Simulation summary

Task: estimate the r2SCAN meta-GGA result for MnCu7 (No. 225).
Answer: conventional cell volume 380.8 Å³, number of formula units Z 4 and volume per atom 11.90 Å³

Task: estimate the MACE-MPA-0 (machine-learned potential) result for Sr2Pd6Cu3Ag (No. 187).
Answer: conventional cell volume 224.3 Å³ and number of formula units Z 1

Task: estimate the PET-MAD-S 1.6 (machine-learned potential) result for SiSeO (No. 144).
Answer: conventional cell volume (Z = 3) 175.0 Å³

Q: What does r2SCAN meta-GGA give for CaHfF6 (No. 67)?
A: The conventional cell volume (32 atoms) is 405.1 Å³ and the volume per atom is 12.66 Å³.

Task: estimate the GGA-PBEsol result for Pt (platinum).
Answer: conventional cell volume (4 atoms) 60.06 Å³

Q: What does GGA-PBEsol give for In3As2Sb (No. 119)?
A: The conventional cell volume (Z = 2) is 363.9 Å³ and the volume per atom is 30.32 Å³.

Task: estimate the r2SCAN meta-GGA result for Ba2MgF6 (No. 139).
Answer: conventional cell volume (18 atoms) 266.6 Å³

Q: What does r2SCAN meta-GGA give for ZnIn3PTe4 (No. 1)?
A: The conventional cell volume (Z = 1) is 290.0 Å³.

Q: What does GGA-PBE give for Y2MgCrO6 (P21/c)?
A: The conventional cell volume (20 atoms) is 223.8 Å³.

Task: estimate the HSEsol result for Be8Si8Sb15Te (No. 5).
Answer: conventional cell volume 1526 Å³ and number of atoms in the cell 64

Task: estimate the GGA-PBEsol result for Na2NiO2 (No. 166).
Answer: conventional cell volume (hexagonal axes) 204.0 Å³ and number of formula units Z 3

Q: What does SevenNet-l3i5 (machine-learned potential) give for In2Al2NAs3 (P3m1)?
A: The conventional cell volume (8 atoms) is 182.7 Å³.